First-principles data

When VFeSb [P63/mmc] is calculated with DFT (PBEsol) (remark: the magnetic order is undecided), the largest atom-resolved magnetic moment is 0.85 μB, the magnetisation μ0M is 0.00 T, the magnitude of the spin polarization at the Fermi level is 0.0 % and the energy advantage of parallel spin alignment over the best alternative arrangement is -6 meV per magnetic atom.